Within PBEsol, Y3Sc2Al3N8 (Cm) is found to have a conventional cell volume (Z = 2) of 363.2 Å³ and a volume per atom of 11.35 Å³. Within PBEsol, ordered In0.5Al0.5BN2 (I-42m) is found to have a volume of the unit cell (16 atoms) of 143.5 Å³ and a volume per atom of 8.967 Å³. Pt2PdSrO6 (Cmmm) was studied in r2SCAN, where its unit-cell volume (20 atoms) equals 246.2 Å³. CuRu2Mo3 (P4/mmm) was studied in PBEsol, where its cell volume (6 atoms) equals 84.36 Å³ and its volume per atom equals 14.06 Å³. Zn3BeS4 (P-43m) was studied in HSEsol, where its cell volume equals 143.0 Å³ and its number of formula units Z equals 1. ZnBaGeSe4 (Ama2) was studied in r2SCAN, where its unit-cell volume (Z = 4) equals 822.1 Å³. Within CHGNet 0.3.0 (machine-learned potential), Au5Ca (F-43m) is found to have a volume of the unit cell (24 atoms) of 489.4 Å³. BiSn (P-3m1) was studied in r2SCAN, where its unit cell volume equals 148.7 Å³, its number of formula units Z equals 2 and its volume per atom equals 37.17 Å³. C15 Co2Nb (Fd-3m) was studied in PET-OMat-S (machine-learned potential), where its unit cell volume equals 303.5 Å³, its number of formula units Z equals 8 and its volume per atom equals 12.65 Å³. Within PBEsol, FeK2Se2 (Ibam) is found to have a volume of the unit cell of 560.0 Å³, a number of formula units Z of 4 and a volume per atom of 28.00 Å³. GaZn2AgS4 (I-4) was studied in r2SCAN, where its cell volume V (16 atoms) equals 328.0 Å³ and its volume per atom equals 20.50 Å³. Al4CaO7 (C2/c) was studied in r²SCAN+rVV10, where its cell volume V equals 591.8 Å³ and its number of formula units Z equals 4. Within r2SCAN, NiCo2P (I-4) is found to have a unit-cell volume (32 atoms) of 344.6 Å³ and a volume per atom of 10.77 Å³. Within r2SCAN, VCdSbO6 (P-31c) is found to have a unit cell volume (Z = 2) of 217.3 Å³ and a volume per atom of 12.07 Å³. Within r2SCAN, Al6MgC3O4 (R3) is found to have a unit cell volume (hexagonal axes, 42 atoms) of 471.7 Å³. Within r2SCAN, BaHgIn3 (I-4m2) is found to have a volume of the unit cell of 297.0 Å³ and a number of atoms in the cell of 10. vacancy-ordered double perovskite Cs2TeBr6 was studied in r2SCAN, where its unit-cell volume equals 1353 Å³ and its number of formula units Z equals 4. In2Be3O4 (P-4m2) was studied in r2SCAN, where its unit cell volume (Z = 1) equals 101.2 Å³. Within PBEsol, Zr4C3N (Pm-3m) is found to have a cell volume V of 99.90 Å³ and a number of formula units Z of 1. Ru4CaB4 (P42/n) was studied in r2SCAN, where its cell volume equals 221.8 Å³ and its number of atoms in the cell equals 18. C15 HfNi2 (Fd-3m) was studied in LDA, where its cell volume (Z = 8) equals 309.1 Å³. rutile-type NiF2 was studied in r²SCAN+U, at 300 K with vibrations, where its unit cell volume (Z = 2) equals 67.56 Å³. Sr2HfZrN4 (C2/m) was studied in PBEsol, where its conventional cell volume equals 226.0 Å³, its number of atoms in the cell equals 16 and its volume per atom equals 14.12 Å³. Within MACE-MPA-0 (machine-learned potential), Zr6ON3 (R3) is found to have a volume of the unit cell (hexagonal axes) of 439.4 Å³ and a number of atoms in the cell of 30. Within PET-OMat-S (machine-learned potential), A15 RhNb3 is found to have a unit cell volume (8 atoms) of 138.5 Å³ and a volume per atom of 17.31 Å³. Pd5Ti2Zr (I4/mmm) was studied in PET-OMAD-S (machine-learned potential), where its cell volume V equals 504.3 Å³ and its number of atoms in the cell equals 32. Within r2SCAN, AuYOS (P2221) is found to have a unit cell volume of 339.0 Å³ and a number of atoms in the cell of 16. Ni2MnIn (Fm-3m) was studied in PBE, where its conventional cell volume (Z = 4) equals 221.5 Å³. As3InS6 (Cmc21) was studied in PBEsol, where its unit cell volume (40 atoms) equals 921.7 Å³. Al2In4NAs5 (P3m1) was studied in PET-OMat-S (machine-learned potential), where its cell volume V equals 301.1 Å³ and its number of atoms in the cell equals 12. SnFr4Po2Se (Cm) was studied in r²SCAN+rVV10, where its unit cell volume equals 850.7 Å³ and its number of atoms in the cell equals 16. InBO3 (P6322) was studied in HSE06, where its unit cell volume (10 atoms) equals 106.2 Å³.